DFT results

BaV₂TeO₈ in P2₁/c, #14, vanadium on the tellurium site
functional: r2SCAN with HSE06 band edges
unpaired electrons (charge +1): 0.00
unpaired electrons (charge 0): 1
unpaired electrons (charge -1): 2

Na-Ba-Sr-Sn compound Na₂BaSr₂Sn₂ in R-3m, #166
functional: r²SCAN
distance to the next valence band: 0.00 eV

magnesium lutetium hafnium oxide (MgLu₂HfO₆) in R-3, #148
functional: r²SCAN
lowest optical phonon at the zone centre (negative if imaginary): 110.8 cm⁻¹
mean lattice thermal conductivity at 300 K: 7.274 W/(m K)
lattice thermal conductivity across the c axis at 300 K: 9.113 W/(m K)
lattice thermal conductivity along the c axis at 300 K: 3.597 W/(m K)
mean lattice thermal conductivity at 300 K with a single isotope of each element: 7.282 W/(m K)

Ta3TeCl7 in P-3m1
functional: r2SCAN+rVV10
volume: 23 Å³/atom

Sr2VS4 in P21/m
functional: r2SCAN+rVV10 and HSE06
strongest infrared line: 444 cm-1
strongest infrared line's intensity: 600 km/mol
total infrared intensity: 2779 km/mol
highest polar longitudinal frequency: 501 cm-1

SrScAl4 in F-43m
functional: r²SCAN
reflectance (450 nm): 59 %
reflectance (550 nm): 63 %
reflectance (633 nm): 58 %
reflectance (650 nm): 57 %

In0.625Ga0.375As0.875Sb0.125/In0.625Ga0.375As on InP(001)
functional: HSE06 + SOC
electron barrier from the first layer into the second: -0.009 eV
hole barrier from the first layer into the second: 0.198 eV
calculated first layer's gap: 0.347 eV
calculated second layer's gap: 0.536 eV

Rh-Sn compound RhSn in P6₃/mmc, #194, in the RhBi lattice
functional: WC
density of states within about 0.2 eV of the Fermi level: 0.487 states/eV per atom
mean Fermi velocity: 6.305 10⁵ m/s

C₁₉H₁₆ClNO₃ in P2₁, #4
functional: r2SCAN+rVV10
mean Bader basin volume (C): 10.0 Å³
mean Bader basin volume (H): 6.5 Å³
mean Bader basin volume (O): 17.1 Å³
mean Bader basin volume (N): 7.0 Å³
mean Bader basin volume (Cl): 30.3 Å³

magnesium tin phosphide (MgSnP₂) in I-42d, #122, tin on the phosphorus site
functional: r2SCAN with HSE06 band edges
transition level above valence band (+1/0): 0.44 eV
transition level below conduction band (+1/0): 1.66 eV
transition level above valence band (0/-1): 1.28 eV
transition level below conduction band (0/-1): 0.81 eV

Ge₂SiO₆ in C2/c, #15, germanium-site antimony
functional: r2SCAN with HSE06 band edges
zero phonon line (hole capture at charge 0): 3.24 eV
relaxation energy (hole capture at charge 0): 1.88 eV
mean phonon energy (hole capture at charge 0): 55 meV
classical barrier to nonradiative capture (hole capture at charge 0): 0.25 eV
emission peak if radiative (hole capture at charge 0): 1.36 eV
emission width at 300 K (hole capture at charge 0): 0.85 eV

layered antiperovskite Li₇O₂Br₃ in I4/mmm, #139
functional: r²SCAN
bulk over shear modulus: 1.41
longitudinal sound speed: 4.90 km/s
transverse sound speed: 2.96 km/s
mean sound speed: 3.27 km/s
Debye temperature: 405 K
minimum lattice thermal conductivity: 1.0 W/(m K)

CoSe2 in P-3m1
functional: r2SCAN+rVV10
density of states within about 0.2 eV of the Fermi level: 0.566 states/eV per atom
mean Fermi velocity: 4.490 10⁵ m/s

CdPoI in C2/m, #12
functional: r2SCAN+rVV10
formation energy: -0.4 eV/atom

In₂GeS in I-42d, #122, hole carriers
functional: r2SCAN + SOC
remark: The undoped crystal's own electrons and holes change the coefficient by 10 μV/K or more up to 10¹⁹ per cm³ at 600 K and up to 10²⁰ at 900 K, and the second set's often at heavier doping and lower temperature too. Those values, of which some even have their sign reversed, hang on the gap, and on giving electrons and holes the same relaxation time. r2SCAN usually makes a gap too narrow. HSE06 gives these bands a gap of 0.70 eV
Seebeck coefficient at 600 K (doping 1e+18 per cm³): -13 μV/K
Seebeck coefficient at 600 K (doping 1e+19 per cm³): 511 μV/K
Seebeck coefficient at 600 K (doping 1e+20 per cm³): 344 μV/K
Seebeck coefficient at 600 K (doping 1e+21 per cm³): 161 μV/K

Mg₂La₂Ag₂Si₃Ge in C2, #5
functional: PBEsol
volume: 20 Å³/atom